According to DFT (r2SCAN), Fe2Pd8Al (space group C2/m, No. 12) has a Drude plasma frequency of 4.17 eV, a root-mean-square Fermi velocity of 4.39 ×10⁵ m/s, a figure of merit ρ0λ of 15.7 ×10⁻¹⁶ Ω m², a plasma frequency along the direction where it is lowest of 3.71 eV, a max. plasma freq. of 4.50 eV and a ρλ product along the best axis of 14.6 ×10⁻¹⁶ Ω m².

At the r²SCAN+DMFT at 600 K with a fixed double counting, paramagnetic level, MnFe6Ge6 (space group P6/mmm) shows a charge gap of the paramagnetic DMFT solution of 0.0 eV, a largest DMFT instantaneous local moment m_inst along the spin quantisation axis of 3.75 μB and a DMFT long-time local moment along one axis in the paramagnetic state, maximum over sites of 3.61 μB.

According to DFT (r2SCAN), Sc2Ru4Ga3 (space group C2/m, No. 12) has a N(EF) of 0.35 per eV per atom.

At the DFT (r2SCAN) level, CuAlGe2S6 (space group C2/c) shows a distance to the convex hull of 95 meV atom⁻¹, a crystal binding energy relative to isolated atoms of 3.83 eV per atom and a density ρ of 3.21 g cm⁻³.